First-principles data

tetragonal Nb2Ga (I4/mcm) by r2SCAN -> smallest gallium–gallium separation d_min 2.60 Å, nearest-neighbour bond length d(Nb–Ga) 2.70 Å
tetragonal Sc2NiPt9 (P4/mmm) by r2SCAN -> nearest-neighbour bond length d(Ni–Pt) 2.74 Å, smallest platinum–platinum separation d_min 2.74 Å, nearest-neighbour bond length d(Sc–Pt) 2.79 Å
trigonal Ca2IrZn6 (P-3m1) by r2SCAN -> nearest-neighbour bond length d(Ir–Zn) 2.58 Å, nearest-neighbour bond length d(Ca–Zn) 3.02 Å
monoclinic C14H14Cl2N4Zn (P21) by r2SCAN+rVV10 -> nearest-neighbour bond length d(C–H) 1.08 Å, nearest-neighbour bond length d(C–N) 1.34 Å, smallest carbon–carbon separation d_min 1.38 Å, nearest-neighbour bond length d(Zn–N) 2.01 Å, nearest-neighbour bond length d(Zn–Cl) 2.24 Å
triclinic MnIn2SeS3 (P1) by r2SCAN+rVV10 -> nearest-neighbour bond length d(Mn–S) 2.41 Å, nearest-neighbour bond length d(In–S) 2.47 Å, nearest-neighbour bond length d(Mn–Se) 2.54 Å
rhombohedral Sc4CuZn2Ga (R-3m) by r2SCAN -> nearest-neighbour bond length d(Sc–Cu) 2.81 Å, nearest-neighbour bond length d(Sc–Zn) 2.81 Å, nearest-neighbour bond length d(Sc–Ga) 2.88 Å
V6SnAs (Pm-3) by r2SCAN -> smallest vanadium–vanadium separation d_min 2.30 Å, nearest-neighbour bond length d(V–As) 2.67 Å, nearest-neighbour bond length d(V–Sn) 2.72 Å
Y3PdZn3 (Imm2) by r2SCAN -> nearest-neighbour bond length d(Pd–Zn) 2.53 Å, smallest zinc–zinc separation d_min 2.57 Å, nearest-neighbour bond length d(Y–Pd) 2.91 Å, nearest-neighbour bond length d(Y–Zn) 2.98 Å
orthorhombic La5Y2Sc (Pbam) by r2SCAN -> nearest-neighbour bond length d(La–Y) 3.57 Å, nearest-neighbour bond length d(La–Sc) 3.61 Å
orthorhombic Hf3Zr3Sn2 (Pmmm) by r2SCAN -> nearest-neighbour bond length d(Hf–Sn) 3.13 Å, nearest-neighbour bond length d(Hf–Zr) 3.13 Å, smallest zirconium–zirconium separation d_min 3.13 Å
monoclinic Na2Ba3(CN2)4 (P21/c) by r2SCAN -> nearest-neighbour bond length d(C–N) 1.23 Å, nearest-neighbour bond length d(Na–N) 2.43 Å, nearest-neighbour bond length d(Ba–N) 2.69 Å
KCuHfF7 (Cmcm) by r2SCAN+U -> nearest-neighbour bond length d(Cu–F) 1.86 Å, nearest-neighbour bond length d(Hf–F) 2.00 Å, nearest-neighbour bond length d(K–F) 2.69 Å
hexagonal Hf4CuC2S (P-6m2) by r2SCAN -> nearest-neighbour bond length d(Hf–C) 2.27 Å, nearest-neighbour bond length d(Hf–S) 2.64 Å, nearest-neighbour bond length d(Hf–Cu) 2.80 Å
monoclinic EuTiSiO5 (C2/c) by r2SCAN -> nearest-neighbour bond length d(Si–O) 1.64 Å, nearest-neighbour bond length d(Ti–O) 1.87 Å, nearest-neighbour bond length d(Eu–O) 2.36 Å
tetragonal Cu6MnTaTe8 (P-4m2) by r2SCAN+rVV10 -> nearest-neighbour bond length d(Cu–Te) 2.56 Å, nearest-neighbour bond length d(Mn–Te) 2.60 Å, nearest-neighbour bond length d(Ta–Te) 2.66 Å
monoclinic Mg4PdAg5 (C2/m) by r2SCAN -> nearest-neighbour bond length d(Mg–Pd) 2.73 Å, nearest-neighbour bond length d(Mg–Ag) 2.75 Å, nearest-neighbour bond length d(Pd–Ag) 2.85 Å
orthorhombic ScAl5 (Cmmm) by r2SCAN -> smallest aluminum–aluminum separation d_min 2.80 Å, nearest-neighbour bond length d(Sc–Al) 2.88 Å
orthorhombic Ti13Ge3 (Pmm2) by r2SCAN -> smallest titanium–titanium separation d_min 2.72 Å, nearest-neighbour bond length d(Ti–Ge) 2.73 Å
YbPt2Si (Pnma) by r2SCAN -> nearest-neighbour bond length d(Pt–Si) 2.46 Å, nearest-neighbour bond length d(Yb–Si) 2.93 Å
monoclinic TlFeS2 (C2/m) by r2SCAN -> nearest-neighbour bond length d(Fe–S) 2.22 Å, nearest-neighbour bond length d(Tl–S) 3.11 Å
monoclinic BaTc2O8 (C2/m) by r2SCAN -> nearest-neighbour bond length d(Tc–O) 1.70 Å, nearest-neighbour bond length d(Ba–O) 2.74 Å
clinopyroxene zinc metasilicate (C2/c) by r2SCAN -> nearest-neighbour bond length d(Si–O) 1.61 Å, nearest-neighbour bond length d(Zn–O) 1.91 Å
monoclinic Sr2Al2Ge2P (C2/m) by r2SCAN -> nearest-neighbour bond length d(Al–P) 2.36 Å, nearest-neighbour bond length d(Al–Ge) 2.57 Å, nearest-neighbour bond length d(Sr–P) 2.99 Å
monoclinic Mg8ZnGa2 (C2/m) by r2SCAN -> nearest-neighbour bond length d(Mg–Ga) 2.77 Å, nearest-neighbour bond length d(Mg–Zn) 2.78 Å
orthorhombic NaLiMnCl4 (Imma) by r2SCAN+U -> nearest-neighbour bond length d(Li–Cl) 2.36 Å, nearest-neighbour bond length d(Mn–Cl) 2.50 Å, nearest-neighbour bond length d(Na–Cl) 2.71 Å
rhombohedral Pb2LaSbO6 (R-3) by r2SCAN -> nearest-neighbour bond length d(Sb–O) 2.00 Å, nearest-neighbour bond length d(La–O) 2.41 Å, nearest-neighbour bond length d(Pb–O) 2.52 Å
orthorhombic Cs3GaBi2 (Ibam) by r2SCAN+rVV10 -> nearest-neighbour bond length d(Ga–Bi) 2.85 Å, nearest-neighbour bond length d(Cs–Bi) 3.72 Å, smallest cesium–cesium separation d_min 3.80 Å
orthorhombic MnInZrTe3 (Cmcm) by r2SCAN+rVV10 -> nearest-neighbour bond length d(Mn–Te) 2.66 Å, nearest-neighbour bond length d(Zr–Te) 2.95 Å, nearest-neighbour bond length d(In–Te) 3.40 Å
orthorhombic TlPdPuS3 (Cmcm) by r2SCAN -> nearest-neighbour bond length d(Pd–S) 2.38 Å, nearest-neighbour bond length d(Pu–S) 2.67 Å, nearest-neighbour bond length d(Tl–Pd) 3.21 Å
monoclinic Cr2RuRh (Cm) by r2SCAN -> nearest-neighbour bond length d(Cr–Rh) 2.60 Å, nearest-neighbour bond length d(Cr–Ru) 2.61 Å
orthorhombic CeCuGe2 (Cmcm) by r2SCAN -> nearest-neighbour bond length d(Cu–Ge) 2.36 Å, nearest-neighbour bond length d(Ce–Ge) 3.21 Å
TlSe-type InGaSe2 (I4/mcm) by r2SCAN+rVV10 -> nearest-neighbour bond length d(Ga–Se) 2.41 Å, smallest indium–indium separation d_min 3.02 Å